We ran r2SCAN+rVV10 on Ga2TeS2 (Cc) and found that its shear modulus is 20.2 GPa, its Young's modulus is 50.3 GPa, its Poisson ratio is 0.25, its density is 4.34 g/cm³, its hydrostatic bulk modulus is 31.1 GPa and its universal anisotropy index is 0.64. We ran r2SCAN+rVV10 on Bi2Mg10Te7 (P21) and found that its shear modulus is 11 GPa and its Young's modulus is 31 GPa. When YbRu2Al10 (Cmcm) is calculated with DFT (r2SCAN), the shear modulus is 74.6 GPa, the Young's modulus is 185 GPa, the Poisson ratio is 0.24, the density is 5.14 g/cm³, the hydrostatic bulk modulus is 119 GPa and the universal anisotropy index is 0.12. When Mg4SnSi (P4/mmm) is calculated with DFT (r2SCAN), the shear modulus is 42.6 GPa, the Young's modulus is 100 GPa, the Poisson ratio is 0.18, the density is 2.88 g/cm³, the hydrostatic bulk modulus is 51.5 GPa and the universal anisotropy index is 0.00. We ran DFT (r2SCAN) on BaYIn (P4/nmm) and found that its shear modulus is 15.5 GPa, its Young's modulus is 39.6 GPa, its Poisson ratio is 0.28, its density is 4.86 g/cm³, its hydrostatic bulk modulus is 29.3 GPa and its universal anisotropy index is 0.74. When Ba2CaO2Br2 (I4/mmm) is calculated with DFT (r2SCAN), the shear modulus is 28 GPa and the Young's modulus is 71 GPa. We ran DFT (r2SCAN) on Ca3Mg2Al4 (C2/m) and found that its shear modulus is 35.0 GPa, its Young's modulus is 82.6 GPa, its Poisson ratio is 0.18, its density is 2.11 g/cm³, its hydrostatic bulk modulus is 41.4 GPa and its universal anisotropy index is 0.37. We ran DFT (r2SCAN) on BeCdGe2P4 (I-4) and found that its shear modulus is 51.3 GPa, its Young's modulus is 127 GPa, its Poisson ratio is 0.24, its density is 4.08 g/cm³, its hydrostatic bulk modulus is 81.5 GPa and its universal anisotropy index is 0.40. We ran r2SCAN+rVV10 on Ca2Co (C2/m) and found that its shear modulus is 12.2 GPa, its Young's modulus is 30.4 GPa, its Poisson ratio is 0.25, its density is 2.58 g/cm³, its hydrostatic bulk modulus is 18.9 GPa and its universal anisotropy index is 1.9. We ran DFT (r2SCAN) on Sc7P3 (P63mc) and found that its shear modulus is 48.5 GPa, its Young's modulus is 122 GPa, its Poisson ratio is 0.26, its density is 3.42 g/cm³, its hydrostatic bulk modulus is 83.5 GPa and its universal anisotropy index is 0.20. We ran DFT (r2SCAN) on La4Ni3Ru (Pmm2) and found that its shear modulus is 9.2 GPa, its Young's modulus is 26.2 GPa, its Poisson ratio is 0.42, its density is 7.57 g/cm³, its hydrostatic bulk modulus is 49.6 GPa and its universal anisotropy index is 6.3. When La3Ni7Cu2 (R-3m) is calculated with DFT (r2SCAN), the shear modulus is 35.4 GPa, the Young's modulus is 96.6 GPa, the Poisson ratio is 0.37, the density is 8.62 g/cm³, the hydrostatic bulk modulus is 120 GPa and the universal anisotropy index is 0.32. We ran r2SCAN+rVV10 on C11H10N2O5 (P-1) and found that its shear modulus is 5.5 GPa, its Young's modulus is 14.7 GPa, its Poisson ratio is 0.33, its density is 1.60 g/cm³, its hydrostatic bulk modulus is 14.0 GPa and its universal anisotropy index is 3.5. We ran DFT (r2SCAN) on Ti2Cu2GeSiAs2 (P-4m2) and found that its shear modulus is 74.3 GPa, its Young's modulus is 187 GPa, its Poisson ratio is 0.26, its density is 6.62 g/cm³, its hydrostatic bulk modulus is 126 GPa and its universal anisotropy index is 0.22. We ran DFT (r2SCAN) on K(H3PO4)(H2PO4) (P21/c) and found that its shear modulus is 8.9 GPa, its Young's modulus is 23.0 GPa, its Poisson ratio is 0.29, its density is 2.13 g/cm³, its hydrostatic bulk modulus is 18.0 GPa and its universal anisotropy index is 0.67. When MgSiTeO6 (P42nm) is calculated with DFT (r2SCAN), the shear modulus is 137 GPa and the Young's modulus is 340 GPa. We ran DFT (r2SCAN) on AgRuTeO6 (P-31c) and found that its shear modulus is 31.6 GPa, its Young's modulus is 84.3 GPa, its Poisson ratio is 0.33, its density is 6.15 g/cm³, its hydrostatic bulk modulus is 63.4 GPa and its universal anisotropy index is 3.6. We ran r2SCAN+rVV10 on K3Sr2US6 (C2/m) and found that its shear modulus is 23.6 GPa, its Young's modulus is 58.8 GPa, its Poisson ratio is 0.25, its density is 3.61 g/cm³, its hydrostatic bulk modulus is 38.2 GPa and its universal anisotropy index is 0.43. When Ni5Ga2Al (Cmmm) is calculated with DFT (r2SCAN), the shear modulus is 79.7 GPa, the Young's modulus is 210 GPa, the Poisson ratio is 0.31, the density is 8.35 g/cm³, the hydrostatic bulk modulus is 189 GPa and the universal anisotropy index is 1.2. When C14H20CoSi2 (P21) is calculated with r2SCAN+rVV10, the shear modulus is 5.9 GPa, the Young's modulus is 15.0 GPa, the Poisson ratio is 0.26, the density is 1.45 g/cm³, the hydrostatic bulk modulus is 10.5 GPa and the universal anisotropy index is 0.70. We ran DFT (r2SCAN) on Pt2Sb (Cmc21) and found that its shear modulus is 49.0 GPa, its Young's modulus is 134 GPa, its Poisson ratio is 0.37, its density is 15.4 g/cm³, its hydrostatic bulk modulus is 168 GPa and its universal anisotropy index is 1.7. When La2RhZn (P21/m) is calculated with DFT (r2SCAN), the shear modulus is 14.6 GPa, the Young's modulus is 40.3 GPa, the Poisson ratio is 0.38, the density is 7.16 g/cm³, the hydrostatic bulk modulus is 52.6 GPa and the universal anisotropy index is 0.38. When Mg2IrAl3 (P63/mmc) is calculated with DFT (r2SCAN), the shear modulus is 60.6 GPa, the Young's modulus is 153 GPa, the Poisson ratio is 0.26, the density is 5.36 g/cm³, the hydrostatic bulk modulus is 107 GPa and the universal anisotropy index is 0.14. We ran DFT (r2SCAN) on HgCd4O5 (I4/m) and found that its shear modulus is 43.4 GPa, its Young's modulus is 119 GPa, its Poisson ratio is 0.36, its density is 9.12 g/cm³, its hydrostatic bulk modulus is 145 GPa and its universal anisotropy index is 0.02. We ran r2SCAN+U on MgV4O10 (P-1) and found that its shear modulus is 51.3 GPa, its Young's modulus is 125 GPa, its Poisson ratio is 0.21, its density is 3.54 g/cm³, its hydrostatic bulk modulus is 69.2 GPa and its universal anisotropy index is 0.66. When Fe2Co3Sb (P-3m1) is calculated with DFT (r2SCAN), the shear modulus is 82 GPa and the Young's modulus is 212 GPa. We ran r2SCAN+rVV10 on Rb2AgTaS4 (Fddd) and found that its shear modulus is 9.6 GPa, its Young's modulus is 24.9 GPa, its Poisson ratio is 0.29, its density is 4.21 g/cm³, its hydrostatic bulk modulus is 19.1 GPa and its universal anisotropy index is 1.5. We ran r2SCAN+U on CaNi2O4 (P2/c) and found that its shear modulus is 58.3 GPa, its Young's modulus is 153 GPa, its Poisson ratio is 0.32, its density is 4.70 g/cm³, its hydrostatic bulk modulus is 137 GPa and its universal anisotropy index is 1.3. When La2Ru (Pnma) is calculated with DFT (r2SCAN), the shear modulus is 18 GPa and the Young's modulus is 47 GPa. When TiTaVRh (P4mm) is calculated with DFT (r2SCAN), the shear modulus is 75.7 GPa, the Young's modulus is 198 GPa, the Poisson ratio is 0.31, the density is 10.4 g/cm³ and the hydrostatic bulk modulus is 175 GPa. We ran r2SCAN+U on SnV3O9 (Cc) and found that its shear modulus is 47 GPa and its Young's modulus is 113 GPa. We ran DFT (r2SCAN) on Ni5CuGe3 (P63/mcm) and found that its shear modulus is 55 GPa and its Young's modulus is 151 GPa.